[r2SCAN+rVV10] KNaS2 (space group P63/mmc): unit cell volume = 208.9 Å³, number of formula units Z = 2